First-principles data

Tl2Sr3Br8 (space group C2/m); r2SCAN+rVV10; conduction-band density-of-states effective mass: 0.54 mₑ; electron effective density of states (Nc) at 300 K: 1e+19 per cm³; energy difference between the first and second conduction bands: 0.52 eV; hole effective mass: 2.8 mₑ; mh* (DOS): 5.4 mₑ; hole effective density of states (Nv) at 300 K: 3.1e+20 per cm³
In2Si2O7 (space group C2/m); DFT-r2SCAN; conduction-band density-of-states effective mass: 0.38 mₑ; electron effective density of states (Nc) at 300 K: 5.9e+18 per cm³; energy difference between the first and second conduction bands: 3.39 eV; hole effective mass: 5.7 mₑ; mh* (DOS): 14 mₑ; hole effective density of states (Nv) at 300 K: 1.3e+21 per cm³
RbLaIn2Br6 (space group No. 146); r2SCAN+rVV10; conduction-band density-of-states effective mass: 21 mₑ; electron effective density of states (Nc) at 300 K: 2.3e+21 per cm³; energy difference between the first and second conduction bands: 0.05 eV; hole effective mass: 3.3 mₑ; mh* (DOS): 3.7 mₑ; hole effective density of states (Nv) at 300 K: 1.8e+20 per cm³
NaTl3Pu2Se6 (space group No. 12); r2SCAN+rVV10; conduction-band density-of-states effective mass: 11 mₑ; electron effective density of states (Nc) at 300 K: 9.7e+20 per cm³; E(next same-spin CB) − E(lowest CB): 0.05 eV; hole effective mass: 1.6 mₑ; mh* (DOS): 2.1 mₑ; hole effective density of states (Nv) at 300 K: 7.4e+19 per cm³
HfFeRhAl (space group No. 216); DFT-r2SCAN; conduction-band density-of-states effective mass: 4.0 mₑ; electron effective density of states (Nc) at 300 K: 2e+20 per cm³; E(next same-spin CB) − E(lowest CB): 0.00 eV; hole effective mass: 0.29 mₑ; mh* (DOS): 0.79 mₑ; hole effective density of states (Nv) at 300 K: 1.8e+19 per cm³
Rb4AuI2Br (space group No. 10); r2SCAN+rVV10; conduction-band density-of-states effective mass: 1.4 mₑ; electron effective density of states (Nc) at 300 K: 4.4e+19 per cm³; energy difference between the first and second conduction bands: 0.70 eV; hole effective mass: 5.5 mₑ; mh* (DOS): 6.6 mₑ; hole effective density of states (Nv) at 300 K: 4.3e+20 per cm³
Li2PbSnCl6 (space group No. 146); r2SCAN+rVV10; conduction-band density-of-states effective mass: 3.3 mₑ; electron effective density of states (Nc) at 300 K: 1.5e+20 per cm³; energy difference between the first and second conduction bands: 0.15 eV; hole effective mass: 4.4 mₑ; mh* (DOS): 8.1 mₑ; hole effective density of states (Nv) at 300 K: 5.8e+20 per cm³
ordered Na0.5Li0.5AgCl2 (space group No. 31); r2SCAN+rVV10; conduction-band density-of-states effective mass: 0.32 mₑ; electron effective density of states (Nc) at 300 K: 4.6e+18 per cm³; energy difference between the first and second conduction bands: 0.93 eV; hole effective mass: 0.80 mₑ; mh* (DOS): 1.9 mₑ; hole effective density of states (Nv) at 300 K: 6.6e+19 per cm³
KBaAsO4 (space group No. 62); DFT-r2SCAN; conduction-band density-of-states effective mass: 0.46 mₑ; electron effective density of states (Nc) at 300 K: 7.7e+18 per cm³; energy difference between the first and second conduction bands: 1.13 eV; hole effective mass: 7.2 mₑ; mh* (DOS): 12 mₑ; hole effective density of states (Nv) at 300 K: 1.1e+21 per cm³
Ca3F7 (space group No. 12); DFT-r2SCAN; conduction-band density-of-states effective mass: 21 mₑ; electron effective density of states (Nc) at 300 K: 2.4e+21 per cm³; hole effective mass: 4.7 mₑ; mh* (DOS): 10 mₑ; hole effective density of states (Nv) at 300 K: 8.1e+20 per cm³; separation of the two highest valence bands in the VBM spin channel: 0.01 eV
Cs3Y2USe6 (space group No. 12); r2SCAN+rVV10; conduction-band density-of-states effective mass: 0.88 mₑ; electron effective density of states (Nc) at 300 K: 2.1e+19 per cm³; E(next same-spin CB) − E(lowest CB): 0.01 eV; hole effective mass: 23 mₑ; mh* (DOS): 12 mₑ; hole effective density of states (Nv) at 300 K: 1.1e+21 per cm³
Ag2UO2(SeO3)2 (space group P21/c); DFT-r2SCAN; conduction-band density-of-states effective mass: 46 mₑ; electron effective density of states (Nc) at 300 K: 7.8e+21 per cm³; energy difference between the first and second conduction bands: 0.00 eV; hole effective mass: 7.7 mₑ; mh* (DOS): 8.4 mₑ; hole effective density of states (Nv) at 300 K: 6.1e+20 per cm³
Rb2MgBrCl3 (space group No. 71); r2SCAN+rVV10; conduction-band density-of-states effective mass: 0.40 mₑ; electron effective density of states (Nc) at 300 K: 6.3e+18 per cm³; energy difference between the first and second conduction bands: 0.86 eV; hole effective mass: 1.6 mₑ; mh* (DOS): 3.2 mₑ; hole effective density of states (Nv) at 300 K: 1.4e+20 per cm³
Nb12MoO33 (space group P1); DFT-r2SCAN; conduction-band density-of-states effective mass: 1.1 mₑ; electron effective density of states (Nc) at 300 K: 2.8e+19 per cm³; energy difference between the first and second conduction bands: 0.14 eV; hole effective mass: 8.0 mₑ; mh* (DOS): 7.3 mₑ; hole effective density of states (Nv) at 300 K: 5e+20 per cm³
parabrandtite (Ca2Mn(AsO4)2·2H2O); r2SCAN+U; conduction-band density-of-states effective mass: 0.47 mₑ; electron effective density of states (Nc) at 300 K: 8e+18 per cm³; E(next same-spin CB) − E(lowest CB): 1.24 eV; mh* (DOS): 23 mₑ; hole effective density of states (Nv) at 300 K: 2.8e+21 per cm³; separation of the two highest valence bands in the VBM spin channel: 0.43 eV
K2Dy2NpSe6 (space group No. 12); r2SCAN+rVV10; conduction-band density-of-states effective mass: 6.4 mₑ; electron effective density of states (Nc) at 300 K: 4e+20 per cm³; E(next same-spin CB) − E(lowest CB): 0.00 eV; hole effective mass: 6.1 mₑ; mh* (DOS): 8.9 mₑ; hole effective density of states (Nv) at 300 K: 6.7e+20 per cm³
EuCm3V4O16 (space group C222); DFT-r2SCAN; conduction-band density-of-states effective mass: 15 mₑ; electron effective density of states (Nc) at 300 K: 1.5e+21 per cm³; E(next same-spin CB) − E(lowest CB): 2.42 eV; E_CBM(opposite spin) − E_CBM: 2.53 eV; hole effective mass: 12 mₑ; mh* (DOS): 13 mₑ
Tl2ReCl2F4 (space group No. 12); r2SCAN+rVV10; conduction-band density-of-states effective mass: 6.4 mₑ; electron effective density of states (Nc) at 300 K: 4.1e+20 per cm³; E(next same-spin CB) − E(lowest CB): 0.00 eV; hole effective mass: 24 mₑ; mh* (DOS): 19 mₑ; hole effective density of states (Nv) at 300 K: 2e+21 per cm³
MgNbRuGa (space group F-43m); DFT-r2SCAN; conduction-band density-of-states effective mass: 0.82 mₑ; electron effective density of states (Nc) at 300 K: 1.9e+19 per cm³; energy difference between the first and second conduction bands: 0.55 eV; hole effective mass: 0.61 mₑ; mh* (DOS): 2.5 mₑ; hole effective density of states (Nv) at 300 K: 1e+20 per cm³
Ca2Ru7O18 (space group No. 2); DFT-r2SCAN; conduction-band density-of-states effective mass: 4.9 mₑ; electron effective density of states (Nc) at 300 K: 2.7e+20 per cm³; E(next same-spin CB) − E(lowest CB): 0.00 eV; hole effective mass: 5.0 mₑ; mh* (DOS): 7.1 mₑ; hole effective density of states (Nv) at 300 K: 4.7e+20 per cm³
RbTcO3 (space group P-1); DFT-r2SCAN; conduction-band density-of-states effective mass: 9.0 mₑ; electron effective density of states (Nc) at 300 K: 6.8e+20 per cm³; E(next same-spin CB) − E(lowest CB): 0.41 eV; hole effective mass: 3.0 mₑ; mh* (DOS): 5.8 mₑ; hole effective density of states (Nv) at 300 K: 3.5e+20 per cm³
Gd2Be2GeO7 (space group P-421m); DFT-r2SCAN; conduction-band density-of-states effective mass: 25 mₑ; electron effective density of states (Nc) at 300 K: 3.1e+21 per cm³; E(next same-spin CB) − E(lowest CB): 0.00 eV; hole effective mass: 14 mₑ; mh* (DOS): 12 mₑ; hole effective density of states (Nv) at 300 K: 1.1e+21 per cm³
K2ReCl5F (space group No. 107); r2SCAN+rVV10; conduction-band density-of-states effective mass: 12 mₑ; electron effective density of states (Nc) at 300 K: 1.1e+21 per cm³; E(next same-spin CB) − E(lowest CB): 0.07 eV; hole effective mass: 2.3 mₑ; mh* (DOS): 3.5 mₑ; hole effective density of states (Nv) at 300 K: 1.7e+20 per cm³
ordered K0.5Na0.5B6H6 (space group No. 1); DFT-r2SCAN; conduction-band density-of-states effective mass: 0.55 mₑ; electron effective density of states (Nc) at 300 K: 1e+19 per cm³; energy difference between the first and second conduction bands: 0.73 eV; hole effective mass: 11 mₑ; mh* (DOS): 11 mₑ; hole effective density of states (Nv) at 300 K: 8.6e+20 per cm³
K2Na2ThSe4 (space group No. 12); r2SCAN+rVV10; conduction-band density-of-states effective mass: 2.4 mₑ; electron effective density of states (Nc) at 300 K: 9.1e+19 per cm³; energy difference between the first and second conduction bands: 0.29 eV; hole effective mass: 2.1 mₑ; mh* (DOS): 3.6 mₑ; hole effective density of states (Nv) at 300 K: 1.7e+20 per cm³
Fr2ScF5 (space group No. 123); DFT-r2SCAN; conduction-band density-of-states effective mass: 0.55 mₑ; electron effective density of states (Nc) at 300 K: 1e+19 per cm³; energy difference between the first and second conduction bands: 0.36 eV; hole effective mass: 6.7 mₑ; mh* (DOS): 5.1 mₑ; hole effective density of states (Nv) at 300 K: 2.9e+20 per cm³
Mg4CdSe5 (space group P3m1); r2SCAN+rVV10; conduction-band density-of-states effective mass: 0.29 mₑ; electron effective density of states (Nc) at 300 K: 3.9e+18 per cm³; energy difference between the first and second conduction bands: 0.52 eV; hole effective mass: 1.1 mₑ; mh* (DOS): 1.5 mₑ; hole effective density of states (Nv) at 300 K: 4.6e+19 per cm³
Li6VO5Cl (space group No. 216); DFT-r2SCAN; conduction-band density-of-states effective mass: 15 mₑ; electron effective density of states (Nc) at 300 K: 1.4e+21 per cm³; energy difference between the first and second conduction bands: 0.07 eV; hole effective mass: 44 mₑ; energy offset between the first and second valence bands: 0.00 eV
Cs4K2CuSi2O8 (space group No. 136); DFT-r2SCAN; conduction-band density-of-states effective mass: 12 mₑ; electron effective density of states (Nc) at 300 K: 1.1e+21 per cm³; E(next same-spin CB) − E(lowest CB): 0.00 eV; E_CBM(opposite spin) − E_CBM: 1.41 eV; hole effective mass: 22 mₑ; mh* (DOS): 11 mₑ
FrPaTe3 (space group Pm-3m); r2SCAN+rVV10; conduction-band density-of-states effective mass: 15 mₑ; electron effective density of states (Nc) at 300 K: 1.4e+21 per cm³; energy difference between the first and second conduction bands: 0.00 eV; hole effective mass: 0.35 mₑ; mh* (DOS): 1.8 mₑ; hole effective density of states (Nv) at 300 K: 6.2e+19 per cm³
Cd4PoSe3 (space group No. 25); r2SCAN+rVV10; conduction-band density-of-states effective mass: 0.057 mₑ; electron effective density of states (Nc) at 300 K: 3.4e+17 per cm³; energy difference between the first and second conduction bands: 2.24 eV; hole effective mass: 0.39 mₑ; mh* (DOS): 1.5 mₑ; hole effective density of states (Nv) at 300 K: 4.6e+19 per cm³
ordered CuIn0.5Al0.5S2 (space group No. 82); DFT-r2SCAN; conduction-band density-of-states effective mass: 0.21 mₑ; electron effective density of states (Nc) at 300 K: 2.3e+18 per cm³; energy difference between the first and second conduction bands: 1.23 eV; hole effective mass: 1.5 mₑ; mh* (DOS): 2.8 mₑ; hole effective density of states (Nv) at 300 K: 1.2e+20 per cm³